Task: estimate the DFT (r2SCAN) result for BiSbO3 in P21212.
Answer: conventional cell volume (20 atoms) 352.0 Å³

Q: What does DFT (r2SCAN) give for SrPbHf2Si6O18 in P312?
A: The conventional cell volume (28 atoms) is 381.3 Å³ and the volume per atom is 13.62 Å³.

Task: estimate the r²SCAN+rVV10 result for TaMoSn2S8 in Pmm2.
Answer: conventional cell volume 254.9 Å³ and number of atoms in the cell 12

Task: estimate the DFT-PBEsol result for orthorhombic Sr2HfZrO6 in Pmm2, #25.
Answer: conventional cell volume (10 atoms) 139.8 Å³

Q: What does DFT-PBE give for hexagonal Na4NBr in P-6m2, #187?
A: The conventional cell volume is 138.0 Å³ and the number of atoms in the cell is 6.

Task: estimate the DFT (r2SCAN) result for orthorhombic TaNb2N3 in Immm, #71.
Answer: conventional cell volume (Z = 2) 129.1 Å³

Q: What does MACE-MPA-0 (machine-learned potential) give for ScAl3N4 in Pm-3m?
A: The conventional cell volume (8 atoms) is 75.61 Å³.

Q: What does DFT (r2SCAN) give for cubic Ag in Fm-3m, #225?
A: The conventional cell volume is 69.14 Å³ and the number of atoms in the cell is 4.

Task: estimate the DFT (r2SCAN) result for 1T-TiSe2.
Answer: conventional cell volume (Z = 1) 69.36 Å³ and volume per atom 23.12 Å³

Q: What does r²SCAN+rVV10 give for orthorhombic CH6CdCl3N3 in Pnma, #62?
A: The conventional cell volume (Z = 4) is 815.9 Å³.

Q: What does PET-MAD-S 1.6 (machine-learned potential) give for orthorhombic TaTiWSi6 in Fmm2, #42?
A: The conventional cell volume is 498.3 Å³ and the number of formula units Z is 4.

Q: What does r²SCAN+rVV10 give for triclinic C17H22O5S in P1, #1?
A: The conventional cell volume (45 atoms) is 391.5 Å³.

Q: What does optB86b-vdW give for tetragonal Y2NiZnC in P4/mmm, #123?
A: The conventional cell volume is 89.63 Å³, the number of atoms in the cell is 5 and the volume per atom is 17.93 Å³.

Q: What does DFT-PBE give for cubic Li2MgSn in F-43m, #216?
A: The conventional cell volume is 315.0 Å³ and the number of atoms in the cell is 16.

Q: What does SOGGA give for rhombohedral CaCu4As2 in R-3m, #166?
A: The conventional cell volume (hexagonal axes) is 321.7 Å³ and the number of formula units Z is 3.

Q: What does r²SCAN+U+rVV10 give for rhombohedral Be2Co(BO3)2 in R-3, #148?
A: The conventional cell volume (hexagonal axes, 33 atoms) is 297.3 Å³.

Task: estimate the DFT-PBEsol result for orthorhombic HfGeO4 in Pmn2_1, #31.
Answer: conventional cell volume 212.6 Å³ and number of formula units Z 2

Task: estimate the MACE-MPA-0 (machine-learned potential) result for Rh2In3Sn in Fmm2.
Answer: conventional cell volume 486.1 Å³ and number of atoms in the cell 24

Q: What does DFT-PBEsol give for LaPdGa in P-6m2?
A: The conventional cell volume is 66.02 Å³, the number of formula units Z is 1 and the volume per atom is 22.01 Å³.

Q: What does DFT-PBEsol give for half-Heusler TiPtGe in F-43m, #216?
A: The conventional cell volume is 207.3 Å³, the number of atoms in the cell is 12 and the volume per atom is 17.28 Å³.

Q: What does PET-OMAD-S (machine-learned potential) give for C14 Be2Mo in P63/mmc?
A: The conventional cell volume (Z = 4) is 122.5 Å³ and the volume per atom is 10.21 Å³.

Task: estimate the DFT (r2SCAN) result for trigonal Ti2Cd2N in P-3m1, #164.
Answer: conventional cell volume (5 atoms) 77.35 Å³

Task: estimate the DFT (LDA) result for rhombohedral Bi.
Answer: conventional cell volume (hexagonal axes) 200.9 Å³ and number of atoms in the cell 6

Task: estimate the r²SCAN+rVV10 result for orthorhombic Ag2HgSiSe4 in Pmn2_1, #31.
Answer: conventional cell volume (Z = 2) 404.8 Å³

Task: estimate the DFT (r2SCAN) result for cubic Ba3SrO4 in Pm-3m, #221.
Answer: conventional cell volume 163.0 Å³ and number of formula units Z 1

Q: What does PET-OMat-S (machine-learned potential) give for CsSrBr3 in Pnma?
A: The conventional cell volume is 826.2 Å³ and the number of formula units Z is 4.

Q: What does r²SCAN+rVV10 give for orthorhombic BeHfTe in Cmcm, #63?
A: The conventional cell volume is 240.0 Å³ and the number of atoms in the cell is 12.

Task: estimate the revTPSS result for D019 YAl3.
Answer: conventional cell volume 154.5 Å³ and number of formula units Z 2

Q: What does DFT (LDA) give for PdCd3 in Pm-3m?
A: The conventional cell volume (Z = 1) is 69.18 Å³.

Q: What does DFT (LDA) give for wurtzite InAs in P6_3mc, #186?
A: The conventional cell volume is 108.8 Å³, the number of formula units Z is 2 and the volume per atom is 27.19 Å³.

Task: estimate the vdW-DF-cx result for monoclinic Na3Se4 in C2, #5.
Answer: conventional cell volume 756.6 Å³ and number of atoms in the cell 28

Task: estimate the r²SCAN+SOC result for orthorhombic MoTaNbAl9 in Fmm2, #42.
Answer: conventional cell volume (48 atoms) 739.9 Å³